DFT results

According to DFT-r2SCAN, AuBa2 in Pnma, No. 62 has an energy of formation of -0.52 eV per atom.
At the DFT-PBE level, Fe2RhSi in F-43m shows an energy of formation of -0.38 eV per atom.
According to DFT-r2SCAN, rubidium tetrafluorobromate in Amm2, No. 38 has an energy of formation of -1.71 eV per atom.
According to r2SCAN+rVV10, AuYSe2 in R-3m, No. 166 has an energy of formation of -1.26 eV per atom.
At the r2SCAN+rVV10 level, AlIn3Se5S in P3_1, No. 144 shows an energy of formation of -0.77 eV per atom.
According to r2SCAN+rVV10, VAg2RbS4 in Ama2, No. 40 has an energy of formation of -0.79 eV per atom.
At the DFT-r2SCAN level, Zn2Pt8Mg7Ge8 in R3m, No. 160 shows an energy of formation of -0.56 eV per atom.
At the DFT-HSE06 level, orthorhombic lanthanum yttrium oxide shows an energy of formation of -3.59 eV per atom.
Measurements on LaCl3 (P63/m) find a formation enthalpy of -254.9 kcal/mol (298 K, solution calorimetry). According to r2SCAN+rVV10, LaCl3 in Pm-3m has an energy of formation of -2.66 eV per atom.
At the DFT-PBEsol level, Tc2MoHf in Fm-3m, No. 225 shows an energy of formation of -0.27 eV per atom.
According to DFT-r2SCAN, SrAlHO2 in Pmma has an energy of formation of -2.50 eV per atom.
At the DFT-r2SCAN level, Pb3Cs4F10 in Pc, No. 7 shows an energy of formation of -2.72 eV per atom.
At the DFT-r2SCAN level, Al3InAs4 in P-43m, No. 215 (remark: doubtful: it includes the strain energy of another functional's geometry) shows an energy of formation of -0.57 eV per atom.
According to DFT-r2SCAN, AlSiP3 in Pnma, No. 62 has an energy of formation of -0.38 eV per atom.
According to DFT (LDA), IrRu in P-3m1, No. 164 has an energy of formation of -0.02 eV per atom.
According to DFT-r2SCAN, Fe4Cu3LiO12 in Im-3, No. 204 has an energy of formation of -1.24 eV per atom.
At the r2SCAN+U level, MnNiBa2O6 in Fm-3m, No. 225 shows an energy of formation of -2.04 eV per atom.
Measurements on Sr(ClO4)2 (phase not stated) find a formation enthalpy of -762.69 kJ/mol, or -0.71861 eV/atom (298 K). According to DFT-r2SCAN, strontium perchlorate in Fddd, No. 70 has an energy of formation of -0.70 eV per atom.
According to DFT-r2SCAN, PbLi4S3 in R-3m, No. 166 has an energy of formation of -1.28 eV per atom.
According to DFT-r2SCAN, Rh4Y13Sb9Te4 in R3, No. 146 has an energy of formation of -1.34 eV per atom.
According to DFT-r2SCAN, NiAsP in P213 has an energy of formation of -0.33 eV per atom.
According to r2SCAN+D4, SbBrCl2 in Pnma, No. 62 has an energy of formation of -0.94 eV per atom.
At the DFT-r2SCAN level, Hf3Nb2Os4Pd in P4/mmm shows an energy of formation of -0.51 eV per atom.
According to DFT-r2SCAN, ZrHfC2 in P-6m2, No. 187 has an energy of formation of -0.87 eV per atom.